DFT results

At the GAM level, Ca3Cd2P4 (C2/m) shows a unit-cell volume of 412.4 Å³, a number of atoms in the cell of 18 and a volume per atom of 22.91 Å³. According to DFT (r2SCAN), double perovskite Ba2YSbO6 has a conventional cell volume of 601.2 Å³ and a number of formula units Z of 4. According to DFT (r2SCAN), SrMg2Bi2 (P-3m1) has a unit cell volume (5 atoms) of 160.5 Å³. According to DFT (PBEsol), Ga6PSb5 (Pmm2) has a cell volume of 323.8 Å³, a number of atoms in the cell of 12 and a volume per atom of 26.99 Å³.